Computed values

We ran r²SCAN on In4MgBa5 [#123] and found that its magnesium electric field gradient (V_zz) is 0.26 ×10²¹ V/m², its η_Q(Mg) is 0.00, its magnitude of the Mg quadrupole coupling constant is 1.25 MHz and its Mg NQR frequency ν_NQR (highest line) is 0.374 MHz.
We ran r²SCAN on Ga(SO4)F [P-1] and found that its sulfur electric field gradient (V_zz) is 0.90 ×10²¹ V/m², its η_Q(S) is 0.86, its magnitude of the S quadrupole coupling constant is 1.51 MHz, its S NQR frequency ν_NQR (highest line) is 0.844 MHz, its fluorine electric field gradient (V_zz) is 14.2 ×10²¹ V/m² and its η_Q(F) is 0.31.
When RbC10 [#204] is calculated with r²SCAN, the rubidium electric field gradient (V_zz) is -2.92 ×10²¹ V/m², the η_Q(Rb) is 0.99, the magnitude of the Rb quadrupole coupling constant is 9.44 MHz and the Rb NQR frequency ν_NQR (highest line) is 5.44 MHz.
We ran r²SCAN on AlPdY2 [#123] and found that its aluminum electric field gradient (V_zz) is -0.57 ×10²¹ V/m², its η_Q(Al) is 0.00, its magnitude of the Al quadrupole coupling constant is 2.04 MHz and its Al NQR frequency ν_NQR (highest line) is 0.611 MHz.
We ran r²SCAN on In2BiSbO8 [#65] and found that its bismuth electric field gradient (V_zz) is 34.6 ×10²¹ V/m², its η_Q(Bi) is 0.78, its magnitude of the Bi quadrupole coupling constant is 353 MHz, its Bi NQR frequency ν_NQR (highest line) is 55.8 MHz, its indium electric field gradient (V_zz) is -5.66 ×10²¹ V/m² and its η_Q(In) is 1.
When Sn2FeLa8 [#12] is calculated with r²SCAN, the iron electric field gradient (V_zz) is 8.17 ×10²¹ V/m², the η_Q(Fe) is 0.24, the tin electric field gradient (V_zz) is -4.23 ×10²¹ V/m² and the η_Q(Sn) is 0.85.
We ran r²SCAN on Ga2Au4Mg2Ba3 [#164] and found that its gallium electric field gradient (V_zz) is 9.55 ×10²¹ V/m², its η_Q(Ga) is 0.00, its magnitude of the Ga quadrupole coupling constant is 39.5 MHz and its Ga NQR frequency ν_NQR (highest line) is 19.7 MHz.
When Ba5Ge2Bi [#140] is calculated with r²SCAN, the germanium electric field gradient (V_zz) is 13.3 ×10²¹ V/m², the η_Q(Ge) is 0.10, the magnitude of the Ge quadrupole coupling constant is 62.9 MHz, the Ge NQR frequency ν_NQR (highest line) is 10.5 MHz, the bismuth electric field gradient (V_zz) is 15.9 ×10²¹ V/m² and the η_Q(Bi) is 0.00.
When CrAgTl2Br6 [#14] is calculated with r2SCAN+U+rVV10, the thallium electric field gradient (V_zz) is 4.13 ×10²¹ V/m², the η_Q(Tl) is 0.97, the silver electric field gradient (V_zz) is 1.34 ×10²¹ V/m², the η_Q(Ag) is 0.58, the chromium electric field gradient (V_zz) is 0.196 ×10²¹ V/m² and the η_Q(Cr) is 0.31.
When Zn2Pd6Si [#189] is calculated with r²SCAN, the zinc electric field gradient (V_zz) is 4.03 ×10²¹ V/m², the η_Q(Zn) is 0.00, the magnitude of the Zn quadrupole coupling constant is 11.9 MHz, the Zn NQR frequency ν_NQR (highest line) is 3.57 MHz, the silicon electric field gradient (V_zz) is 0.87 ×10²¹ V/m² and the η_Q(Si) is 0.00.
When gamma-brass Zn11Rh2 is calculated with r²SCAN, the rhodium electric field gradient (V_zz) is -1.09 ×10²¹ V/m² and the η_Q(Rh) is 0.00.
We ran r²SCAN on In3IrY3Si2 [#189] and found that its silicon electric field gradient (V_zz) is -3.21 ×10²¹ V/m² and its η_Q(Si) is 0.00.
We ran r2SCAN+U on TaSnCrO6 [#163] and found that its tantalum electric field gradient (V_zz) is 11.6 ×10²¹ V/m², its η_Q(Ta) is 0.00, its magnitude of the Ta quadrupole coupling constant is 888 MHz, its Ta NQR frequency ν_NQR (highest line) is 190 MHz, its oxygen electric field gradient (V_zz) is 6.85 ×10²¹ V/m² and its η_Q(O) is 0.93.
When Hg2BiCsBr8 [#2] is calculated with r2SCAN+rVV10, the cesium electric field gradient (V_zz) is -6.16 ×10²¹ V/m², the η_Q(Cs) is 0.32, the magnitude of the Cs quadrupole coupling constant is 0.511 MHz, the Cs NQR frequency ν_NQR (highest line) is 0.108 MHz, the bismuth electric field gradient (V_zz) is -13.0 ×10²¹ V/m² and the η_Q(Bi) is 0.44.
We ran r2SCAN+U on HgCrF5 [C2/c] and found that its chromium electric field gradient (V_zz) is 3.44 ×10²¹ V/m², its η_Q(Cr) is 0.35, its magnitude of the Cr quadrupole coupling constant is 12.5 MHz and its Cr NQR frequency ν_NQR (highest line) is 6.37 MHz.
When MgCeBa3S6 [#167] is calculated with r2SCAN+rVV10, the barium electric field gradient (V_zz) is 5.09 ×10²¹ V/m², the η_Q(Ba) is 0.24, the magnitude of the Ba quadrupole coupling constant is 29.1 MHz, the Ba NQR frequency ν_NQR (highest line) is 14.7 MHz, the cerium electric field gradient (V_zz) is -19.6 ×10²¹ V/m² and the η_Q(Ce) is 0.00.
We ran r²SCAN on Ni5ScGe2 [#71] and found that its scandium electric field gradient (V_zz) is 2.03 ×10²¹ V/m², its η_Q(Sc) is 0.85, its magnitude of the Sc quadrupole coupling constant is 10.8 MHz, its Sc NQR frequency ν_NQR (highest line) is 2.13 MHz, its germanium electric field gradient (V_zz) is 6.76 ×10²¹ V/m² and its η_Q(Ge) is 0.18.
When silver niobium oxide [#148] is calculated with r²SCAN, the silver electric field gradient (V_zz) is -0.46 ×10²¹ V/m², the η_Q(Ag) is 0.00, the niobium electric field gradient (V_zz) is 4.60 ×10²¹ V/m², the η_Q(Nb) is 0.00, the magnitude of the Nb quadrupole coupling constant is 35.6 MHz and the Nb NQR frequency ν_NQR (highest line) is 5.93 MHz.
We ran r2SCAN+U on Tl3AgPu2O9 [P-3m1] and found that its silver electric field gradient (V_zz) is -0.78 ×10²¹ V/m² and its η_Q(Ag) is 0.00.
We ran r2SCAN+rVV10 on Fr3K(TeO3)2 [P-3m1] and found that its oxygen electric field gradient (V_zz) is 10.8 ×10²¹ V/m², its η_Q(O) is 0.14, its magnitude of the O quadrupole coupling constant is 6.68 MHz and its O NQR frequency ν_NQR (highest line) is 2.00 MHz.
When Zn2Sc3Si3 [#63] is calculated with r²SCAN, the zinc electric field gradient (V_zz) is 1.97 ×10²¹ V/m², the η_Q(Zn) is 0.97, the magnitude of the Zn quadrupole coupling constant is 5.82 MHz and the Zn NQR frequency ν_NQR (highest line) is 1.55 MHz.
We ran r²SCAN on Cd2CaK2O4 [#12] and found that its potassium electric field gradient (V_zz) is 3.37 ×10²¹ V/m², its η_Q(K) is 0.79, its magnitude of the K quadrupole coupling constant is 4.91 MHz, its K NQR frequency ν_NQR (highest line) is 2.70 MHz, its calcium electric field gradient (V_zz) is 2.55 ×10²¹ V/m² and its η_Q(Ca) is 0.83.
When GaMgSr [#12] is calculated with r²SCAN, the strontium electric field gradient (V_zz) is 3.89 ×10²¹ V/m², the η_Q(Sr) is 0.37, the magnitude of the Sr quadrupole coupling constant is 28.7 MHz, the Sr NQR frequency ν_NQR (highest line) is 4.72 MHz, the magnesium electric field gradient (V_zz) is 0.81 ×10²¹ V/m² and the η_Q(Mg) is 0.90.
When Li3FeH7 [Cm] is calculated with r²SCAN, the iron electric field gradient (V_zz) is -8.40 ×10²¹ V/m² and the η_Q(Fe) is 0.06.